Task: estimate the r2SCAN meta-GGA result for Th3P4-type La3S4 (spin-orbit: if heavy).
Answer: clean-limit λ_L (r2SCAN, SOC-corrected where applicable) 151 nm, clean-limit coherence length (r2SCAN, with any SOC correction) 5 nm and spread of the SC gap Δ(k) over the FS (r2SCAN, incl. any SOC correction) 14 %